Computed values

yttrium palladium platinum silicide Y₂Pd₂Pt₄Si [C2/m] by DFT-PBEsol -> conventional cell volume 309.7 Å³, number of formula units Z 2
intermetallic Ni₃Fe [I4/mmm] by EAM (force field) -> unit-cell volume (Z = 2) 88.73 Å³